Calculated properties

amorphous-SiO2/mostly crystalline HfO2 interface with an oxide layer of B and Zr in a 50:50 ratio | r2SCAN with HSE06's opening (remark: a learned potential made the glass) | calculated energy gap of the slab: 5.081 eV
orthorhombic CaSc2O4 in Pnma | DFT (r2SCAN) | fixed-lattice dE_VBM/dT at room temperature: 0.19 meV/K | zero-point renormalization of the valence band maximum at fixed lattice parameters: 265 meV | VBM renormalization at room temperature without thermal expansion: 287 meV
monoclinic Be2Si2As3P in C2, C at the As position | a hydrogen-like model (on r2SCAN's band mass) (remark: a hydrogen-like estimate) | acceptor ionization energy: 0.05 eV | deepest defect level measured from the nearest band edge: 0.05 eV
triclinic VS2F5 in P1 | r2SCAN+U+rVV10 | crystallographic density Dx: 2.74 g/cm³
Ti5Si4(001) covered by bcc W(100) | r2SCAN+rVV10 | work of separation: 5.30 J/m² | minimum distance across the interface d_min: 2.46 Å | work function of the film minus that of the substrate: 0.402 eV
TaON(100) grown on IrF3(01-12) | r2SCAN+rVV10 with HSE06 band edges | valence band lineup (film measured from the substrate): -0.82 eV | conduction band lineup (film measured from the substrate): -0.97 eV
BaTi0.619Sn0.381O3 in Pm-3m, random solid solution | DFT (r2SCAN) | cell volume per atom: 13.4 Å^3/atom
hexagonal Ta5N6 in P6_3/mcm | DFT (r2SCAN) | formation energy from the elements: -1.31 eV atom⁻¹
hexagonal RbBeSb in P6_3/mmc | DFT (r2SCAN) | calculated bandgap: 0.92 eV
GdMg2MnH8 in P-3m1 | r2SCAN shifted to the HSE06 gap | calculated E_onset − Eg: 0.65 eV | direct-transition absorption onset at α = 10 × 10⁴ cm⁻¹: 2.90 eV | absorption coefficient at 589 nm from direct transitions: 0.00 per μm | ideal solar cell efficiency for a 0.5 μm thick absorber with direct absorption only: 9.7 %
triclinic C16H12BrNO3 in P-1 | r2SCAN + spin-orbit coupling | r2SCAN+SOC band gap: 2.65 eV
tetragonal ZrGeO4 in I4_1/amd, ε_biax = -1% in the (001) plane | DFT (r2SCAN) | lowest optical-branch frequency at the BZ center (negative for an imaginary mode): 93.30 cm-1 | average κL at room temperature: 13.85 W/m-K | κL perpendicular to c at room temperature: 13.32 W/m-K | c-axis phonon thermal conductivity κph at room temperature: 14.90 W/m-K | isotropic average of the lattice thermal conductivity tensor at room temperature in the absence of isotopic disorder: 14.06 W/m-K
cubic CuAlCr4S8 in F-43m, temperature: 600 K | DFT (r2SCAN) | size of cubic forces relative to harmonic forces in per cent for classical thermal motion: 23 | four-phonon share of heat-carrying phonon scattering in per cent: 12 | off-diagonal contribution to lattice thermal conductivity in percent: 4
hexagonal K3Bi in P6_3/mmc | r2SCAN+rVV10, quasi-harmonic to first order | r2SCAN thermal pressure coefficient at room temperature: 0.97 MPa/K | r2SCAN Grüneisen parameter γ at room temperature: 1.05 | mean linear thermal expansion coefficient at room temperature from r2SCAN: 26.4 ppm/°C
Ca2NiNbO6 in P21/m | r2SCAN+U | slope of ln(magnetic moment) vs. ln(volume): 1.72 | bulk modulus (K): 157 GPa
rhombohedral Ba2CaSbO6 in R-3 | DFT (r2SCAN) | slope of ln(magnetic moment) vs. ln(volume): 0.27
tetragonal BaZnAm2S5 in I4/mcm | DFT (r2SCAN) | modulus of the Am atomic spin moment with SO coupling: 5.67 Bohr magnetons | modulus of the S atomic spin moment with SO coupling: 0.08 Bohr magnetons | total ms (with SOC): 11.68 μB per formula unit
orthorhombic CaBi4Nb2O11Te in Pmc2_1, gap: HSE06, wavelength: 248, period: 100, width: 30, height: 150 | r2SCAN with the gap of HSE06, with independent particles | refractive index n of the film at 248 nm: 2.92 | extinction coefficient k of the film at 248 nm: 1.56
GdAl0.625Sc0.375O3 in Pnma, random solid solution | DFT (r2SCAN) | cell volume per atom: 11.2 Å^3/atom
tetragonal CuInSiS4 in I-4, F at the S position | r2SCAN with HSE06 band edges | number of unpaired electrons (q = +1): 0.00 | number of unpaired electrons (q = 0): 1 | number of unpaired electrons (q = -1): 0.00
(101) monoclinic Ba9La2S12 surface in C2/m, top layer 2 S, then Ba9La2S8 | r2SCAN+rVV10 | surface relaxation Δz of the outer S atoms (relative to the slab center, outward positive): -0.17 Å
tetragonal MnNi4 in I4/m | DFT (r2SCAN) | bulk modulus: 188 GPa
tetragonal Ga2SiSe in I-42d, B at the Si position | r2SCAN with HSE06 band edges | (0/1-) charge transition level above the VBM: 0.03 eV | (0/1-) charge transition level below the CBM: 1.72 eV
tetragonal Zr3As in P4_2/n | DFT (r2SCAN) | calculated bandgap: 0.00 eV